{"formula": "Au3 La4 Pt2", "sg": "P-3m1, #164", "xc": "DFT (r2SCAN)", "elastic constant C11 [GPa]": 127, "elastic constant C12 [GPa]": 81.8, "elastic constant C13 [GPa]": 64.1, "elastic constant C33 [GPa]": 62.4, "elastic constant C44 [GPa]": 21.7, "elastic constant C14 [GPa]": 3.8}
{"formula": "Cr4 Ta1 V1", "sg": "F-43m, #216", "xc": "DFT (r2SCAN)", "Drude plasma frequency [eV]": 3.89, "rms Fermi velocity ⟨v_F²⟩^(1/2) [×10⁵ m/s]": 2.67, "interconnect figure of merit ρλ [×10⁻¹⁶ Ω m²]": 9.59}
{"formula": "B2 Ba2 Hg1 O6", "sg": "C2/m, #12", "xc": "DFT (r2SCAN)", "occupation n_5p per Ba atom": 5.9, "centre of gravity of the occupied Ba 5p states with respect to the top of the valence band [eV]": -11.01, "occupation n_5d per Hg atom": 9.9, "centre of gravity of the occupied Hg 5d states with respect to the top of the valence band [eV]": -5.73, "occupation n_2p per B atom": 1.1, "centre of gravity of the occupied B 2p states with respect to the top of the valence band [eV]": -4.46}
{"formula": "TiNb3Ga2N2", "sg": "P3m1", "xc": "DFT (r2SCAN)", "cell volume per atom [Å³ per atom]": 14}
{"formula": "Ag2 S2 Te1", "sg": "C2/m, #12", "xc": "r²SCAN+rVV10", "width of the energy window where the principal components of Re ε differ in sign [eV]": 0.00, "C*": 4, "CIE L*": 69.4, "CIELAB red–green component": -1, "b*": -3, "minimum principal-axis plasma energy ħω_p,min [eV]": 1.83}
{"formula": "La5BiTe4", "sg": "I4/mmm", "xc": "hybrid DFT (HSE06)", "computed bandgap energy [eV]": 0.0}
{"formula": "Ag1 O6 Sr5", "sg": "C2/m, #12", "xc": "hybrid DFT (HSE06)", "computed minimum direct band gap [eV]": 1.52}
{"formula": "Ag1 La1 Se4 Sr2", "sg": "P2/m, #10", "xc": "r²SCAN+rVV10", "n-type DOS effective mass [m_e]": 0.85, "N_C (300 K) [per cm³]": 2e+19, "energy separation to the next conduction band [eV]": 1.06, "hole effective mass m_h* [m_e]": 0.71, "DOS effective mass m*_DOS (holes) [m_e]": 1.3, "N_v at 300 K [per cm³]": 3.7e+19}
{"formula": "B2 Fe1 Nb2 Ru5", "sg": "P4/mbm, #127", "xc": "DFT (r2SCAN)", "resistivity–mean free path product along the worst axis [×10⁻¹⁶ Ω m²]": 31.1}
{"formula": "Ga1 In10 Mg4", "sg": "I4/m, #87", "xc": "DFT (r2SCAN)", "Drude plasma frequency [eV]": 5.60, "rms Fermi velocity ⟨v_F²⟩^(1/2) [×10⁵ m/s]": 8.81, "interconnect figure of merit ρλ [×10⁻¹⁶ Ω m²]": 14.6, "minimum unscreened plasma frequency [eV]": 4.63, "highest plasma frequency ω_p in any direction [eV]": 6.02, "ρλ along the most favorable axis [×10⁻¹⁶ Ω m²]": 12.9}
{"formula": "Bi1 Sc6 Sn2 Te3", "sg": "C2/m, #12", "xc": "r²SCAN+rVV10", "colour parameter L*": 70, "a*": 0.00, "CIELAB b*": 2, "chroma (C*_ab)": 2}
{"formula": "Ir3 Mg1 Si7", "sg": "R-3c, #167", "case": "(10-11) surface, top layer half a plane of IrSi, then Mg", "xc": "DFT (r2SCAN)", "WF [eV]": 4.4}
{"formula": "Ge1 Rh1 Te1", "sg": "P2_1/c, #14", "xc": "DFT (r2SCAN)", "pressure coefficient of the band gap dE_g/dP [meV/GPa]": 10.3, "computed band-gap deformation potential dE_g/d ln V [eV]": -1.20, "computed logarithmic volume derivative of the minimum direct bandgap [eV]": -2.24, "modulus of hydrostatic compression [GPa]": 116}
{"formula": "zinc aluminate spinel", "case": "Vac_O defect", "xc": "hybrid DFT (HSE06)", "remark": "further charges may be stable", "(2+/+) defect level above the top of the valence band [eV]": 2.90, "(2+/+) defect level below the bottom of the conduction band [eV]": 3.09, "(+/0) defect level above the top of the valence band [eV]": 3.12, "donor ionization energy (+/0) [eV]": 2.87}
{"formula": "C1 Ge7 In8 O28", "sg": "P1, #1", "case": "(12-2) surface", "xc": "DFT (r2SCAN)", "E_surf [J m⁻²]": 0.9}
{"formula": "K2(O2)Cl", "sg": "I4/mmm", "xc": "r²SCAN shifted to the HSE06 gap", "long-wavelength limit of the optical refractive index n_∞": 1.53, "optical dielectric constant": 2.36, "optical constant n at 589 nm": 1.55, "long-wavelength birefringence": 0.114, "birefringence at 589 nm": 0.121, "energy at which direct absorption first reaches 1 per micrometre [eV]": 4.25}
{"formula": "Mn1 Ta2 V3", "sg": "R-3m, #166", "xc": "DFT-PBEsol", "total magnetic moment per atom [μB/atom]": 0.0}
{"formula": "Ag4 Gd1 Y3", "sg": "P4/mmm, #123", "xc": "DFT (r2SCAN)", "Drude plasma frequency [eV]": 4.14, "rms Fermi velocity ⟨v_F²⟩^(1/2) [×10⁵ m/s]": 5.49, "interconnect figure of merit ρλ [×10⁻¹⁶ Ω m²]": 16.5, "minimum unscreened plasma frequency [eV]": 4.10, "highest plasma frequency ω_p in any direction [eV]": 4.21, "ρλ along the most favorable axis [×10⁻¹⁶ Ω m²]": 16.1}
{"formula": "Cu1 Mn1 Rb1 Se2", "sg": "I-4m2, #119", "xc": "DFT (r2SCAN)", "G [GPa]": 19, "modulus of elasticity [GPa]": 47}
{"formula": "La5 Ni1 Zn4", "sg": "P4/mmm, #123", "xc": "DFT (r2SCAN)", "average net Bader charge per La atom [e]": 1.13, "average net Bader charge per Ni atom [e]": -1.33, "average net Bader charge per Zn atom [e]": -1.08}
{"formula": "Pd7 Si2 Sn1", "sg": "I4/mmm, #139", "xc": "DFT (r2SCAN)", "Drude plasma frequency [eV]": 5.38, "rms Fermi velocity ⟨v_F²⟩^(1/2) [×10⁵ m/s]": 7.70, "interconnect figure of merit ρλ [×10⁻¹⁶ Ω m²]": 13.7, "minimum unscreened plasma frequency [eV]": 5.26, "highest plasma frequency ω_p in any direction [eV]": 5.62, "ρλ along the most favorable axis [×10⁻¹⁶ Ω m²]": 12.0}
{"formula": "C8 Si7 Ti1", "sg": "P3m1, #156", "case": "(21-30) surface", "xc": "DFT (r2SCAN)", "E_surf [J m⁻²]": 2.5}
{"formula": "Ge1 Ir2 Si1 Sr1", "sg": "I4mm, #107", "xc": "DFT (r2SCAN)", "abs. cross section per particle volume (small sphere in water, 400–700 nm) [μm²/μm³]": 16, "abs. cross section per particle volume (small sphere in water, 700–1350 nm) [μm²/μm³]": 6.7}
{"formula": "MgSe0.244S0.756", "sg": "F-43m, #216", "case": "random-alloy phase", "xc": "r²SCAN+rVV10", "mixing energy per atom (ΔE_mix) [meV atom⁻¹]": 4.2, "interaction parameter Ω [eV per shared site]": 0.045, "density ρ [g/cm³]": 2.41, "volume in excess of the Vegard's law prediction [%]": -0.1}
{"formula": "C12H20CuN10O6", "sg": "P-1, #2", "xc": "r²SCAN+rVV10", "Cu-site V_zz [×10²¹ V/m²]": -8.89, "EFG asymmetry parameter η at the Cu site": 0.38, "magnitude of the Cu quadrupole coupling constant [MHz]": 47.3, "highest nuclear quadrupole resonance frequency of copper [MHz]": 24.2}
{"formula": "Mg6 O8 Ti1", "sg": "Fm-3m, #225", "case": "T = 300 K", "xc": "DFT (r2SCAN)", "median free path of the heat carriers [nm]": 44, "median speed of heat-carrying phonons [km/s]": 5.4, "median heat-carrier lifetime [ps]": 7.6}
{"formula": "Rh1 Sc1 Zn4", "sg": "F-43m, #216", "case": "+1.2% [001] uniaxial strain", "xc": "DFT (r2SCAN)", "lowest optical phonon frequency at Γ (imaginary shown as negative) [cm⁻¹]": 96.61}
{"formula": "MgV2Co3Sb3", "sg": "Cc", "xc": "DFT (r2SCAN)", "occupation n_5p per Sb atom": 3.9, "centre of gravity of the occupied Sb 5p states with respect to the top of the valence band [eV]": -3.65}
{"formula": "Ti2RuAl3", "sg": "P63/mmc", "xc": "DFT (r2SCAN)", "elastic constant C11 [GPa]": 259, "elastic constant C12 [GPa]": 88.0, "elastic constant C13 [GPa]": 91.0, "elastic constant C33 [GPa]": 294, "elastic constant C44 [GPa]": 115}
{"formula": "Hf2SnC MAX phase", "sg": "P63/mmc", "xc": "the Boltzmann equation for a metal (r²SCAN, scaled by Ziman's formula, with PBEsol's spin-orbit correction)", "r2SCAN Ziman electron-phonon resistivity at 77 K, SOC-corrected where applicable [micro-ohm cm]": 2.79}
{"formula": "Ta3Ir6Cu2Au", "sg": "Immm", "xc": "MACE-MPA-0 (machine-learned potential)", "E_form [eV/atom]": -0.4}
{"formula": "Ag3RuI2Cl6", "sg": "C2/m", "xc": "hybrid DFT (HSE06)", "computed bandgap energy [eV]": 0.0}